We ran HSE06 on RbFe(O2)(S2O6) (space group P2/m) and found that its conventional cell volume is 182.8 Å³ and its number of formula units Z is 1.

We ran r2SCAN+rVV10 on Ni2Te (space group P-3m1) and found that its unit cell volume is 101.9 Å³ and its number of formula units Z is 2.

When LaGaSeS (space group Pm) is calculated with r2SCAN, the volume of the unit cell is 95.79 Å³ and the number of formula units Z is 1.

When HgTlAlSeTe3 (space group P1) is calculated with LDA, the cell volume is 215.3 Å³ and the number of formula units Z is 1.

We ran PBEsol on Pd9Mg2Cd (space group P-3m1) and found that its unit cell volume is 181.2 Å³, its number of formula units Z is 1 and its volume per atom is 15.10 Å³.

When BaBi2Nb2O9 (space group Cmc21) is calculated with r2SCAN, the volume of the conventional unit cell (56 atoms) is 804.2 Å³.

We ran r2SCAN on CoNi3Ge4 (space group Pm) and found that its cell volume is 105.2 Å³, its number of formula units Z is 1 and its volume per atom is 13.15 Å³.

We ran r2SCAN+rVV10 on α-WC and found that its volume of the unit cell (Z = 1) is 20.72 Å³.

When Nb2Si3C5 (space group R3m) is calculated with PET-MAD-S 1.6 (machine-learned potential), the cell volume (hexagonal axes) is 355.8 Å³, the number of formula units Z is 3 and the volume per atom is 11.86 Å³.

We ran r2SCAN+SOC on Mg2La3In (space group P4/mmm) and found that its volume of the unit cell is 188.5 Å³ and its number of atoms in the cell is 6.

When Ru3Sn7 (space group Im-3m) is calculated with r2SCAN, the unit cell volume is 831.2 Å³, the number of atoms in the cell is 40 and the volume per atom is 20.78 Å³.

When ScAl3Ga2N6 (space group P3m1) is calculated with PBEsol, the cell volume V (12 atoms) is 136.4 Å³ and the volume per atom is 11.37 Å³.

When ZnTa2O6 (space group Imm2) is calculated with r2SCAN, the conventional cell volume (18 atoms) is 216.9 Å³ and the volume per atom is 12.05 Å³.

We ran HSE06 on KBiSSe (space group R3m) and found that its unit cell volume (hexagonal axes, 12 atoms) is 346.5 Å³.

When Zn2SSe (space group P-4m2) is calculated with LDA, the unit-cell volume is 82.04 Å³ and the number of formula units Z is 1.

We ran PET-MAD-S 1.6 (machine-learned potential) on Ca4ClF7 (space group Pm) and found that its conventional cell volume (12 atoms) is 183.6 Å³ and its volume per atom is 15.30 Å³.

When h-ScN is calculated with BLYP, the volume of the unit cell (4 atoms) is 55.93 Å³.

We ran PBE on GaAl7N8 (space group Pm) and found that its cell volume is 172.3 Å³, its number of formula units Z is 1 and its volume per atom is 10.77 Å³.

When Li2ZnGeSe4 (space group I-42m) is calculated with PET-MAD-S 1.6 (machine-learned potential), the unit cell volume is 369.3 Å³, the number of atoms in the cell is 16 and the volume per atom is 23.08 Å³.

When MgYSiGe2 (space group P3m1) is calculated with WC, the unit cell volume (Z = 1) is 105.2 Å³.

When Hf4TiN5 (space group I4/m) is calculated with PET-OMat-S (machine-learned potential), the volume of the conventional unit cell (20 atoms) is 226.4 Å³ and the volume per atom is 11.32 Å³.

When LaY3O6 (space group Cm) is calculated with HSE06, the volume of the unit cell is 284.2 Å³ and the number of atoms in the cell is 20.

When Hf2CGe (space group R3m) is calculated with LDA, the conventional cell volume (hexagonal axes, Z = 3) is 182.5 Å³.

When YAg5Zn7 (space group Imm2) is calculated with r2SCAN, the unit-cell volume (26 atoms) is 443.0 Å³ and the volume per atom is 17.04 Å³.

We ran PBEsol on RbPb2Br5 (space group I4/mcm) and found that its volume of the unit cell (32 atoms) is 1019 Å³.

When Sn6GeSi5 (space group P3m1) is calculated with SOGGA, the volume of the conventional unit cell is 320.7 Å³, the number of atoms in the cell is 12 and the volume per atom is 26.72 Å³.

We ran PBEsol on B2 ScCu (space group Pm-3m) and found that its cell volume is 33.10 Å³ and its number of formula units Z is 1.

We ran SOGGA on MgZn3STe3 (space group Pm) and found that its volume of the unit cell (8 atoms) is 211.3 Å³.

We ran r2SCAN+rVV10 on Ag8In (space group I4/mmm) and found that its cell volume V (18 atoms) is 313.0 Å³.

We ran LDA on TiSSe (space group P3m1) and found that its cell volume is 57.03 Å³, its number of atoms in the cell is 3 and its volume per atom is 19.01 Å³.

We ran HSE06 on Cs2K2BeAs2 (space group R-3m) and found that its volume of the conventional unit cell (hexagonal axes) is 829.7 Å³ and its number of formula units Z is 3.

When BaMn2Bi2 (space group P21/m) is calculated with HSE06 (remark: not the ground state; doubtful: it relaxed to a cell whose proportions differ from the given one's by over 8%), the unit cell volume (Z = 2) is 318.9 Å³.